First-principles data

We ran r2SCAN meta-GGA on Te (#152) and found that its cell volume V (3 atoms) is 108.5 Å³. We ran r2SCAN meta-GGA on titanium bismuth iron oxide (TiBi$_2$FeO$_6$) (#148) and found that its unit-cell volume (hexagonal axes, Z = 3) is 373.5 Å³. When indium gallium nitride (In$_2$GaN$_3$) (#36) is calculated with DFT (PBE), the unit-cell volume is 348.3 Å³ and the number of formula units Z is 4. We ran DFT-LDA on SnHfSiGeO$_8$ (#119) and found that its volume of the conventional unit cell is 260.8 Å³, its number of atoms in the cell is 24 and its volume per atom is 10.87 Å³.